First-principles data

AlSb/In0.1875Al0.8125As0.3125Sb0.6875 heterojunction, (110) orientation, at the in-plane lattice constant of InAs
functional: HSE06 with spin–orbit coupling
electron barrier from the first layer into the second: 0.002 eV
hole barrier from the first layer into the second: 0.126 eV
calculated first layer's gap: 1.362 eV
calculated second layer's gap: 1.489 eV

Ag3NbS4 [P-43m, cubic]
functional: r²SCAN+rVV10
mean electron effective mass: 1.50 m_e

InAs0.4375P0.5625/GaSb heterojunction, (001) orientation, at the in-plane lattice constant of GaSb
functional: HSE06 with spin–orbit coupling
electron barrier from the first layer into the second: 0.611 eV
hole barrier from the first layer into the second: -0.667 eV
calculated first layer's gap: 0.645 eV
calculated second layer's gap: 0.589 eV

Th2IrH3O2 [Immm, orthorhombic]
functional: r²SCAN+rVV10
density: 11.69 g/cm³
cohesive energy: 6.04 eV/atom
states at Fermi level: 0.167 per eV per atom

(01-12)-oriented FeRh4Ge2 surface [R-3m, rhombohedral], top layer a half-occupied layer of Fe, then 2 Rh
functional: r²SCAN
work function: 4.24 eV

C10H10Cl6N2O2U [P-1, triclinic]
functional: r²SCAN+rVV10
electrons per atom (filled shells, Cl 3p): 5.3
band centre from the valence band top (filled shells, Cl 3p): -1.24 eV

Sr2RuNbO6 [Fm-3m, cubic]
functional: SCAN
density of states within about 0.4 eV of the Fermi level: 0.410 states/eV per atom
largest spin moment on one atom: 0.000 μB

cobalt monogermanide [Pnma, orthorhombic]
functional: GGA-PBEsol
density of states within about 0.4 eV of the Fermi level: 0.826 states/eV per atom